Computed values

Measurements on MgS (Fm-3m) find a formation enthalpy of -346 kJ/mol (298.15 K). vdW-DF3-opt2 gives the magnesium sulfide MgS in P6_3mc, #186 (starting from the P63mc structure) an enthalpy of formation of -1.58 eV/atom.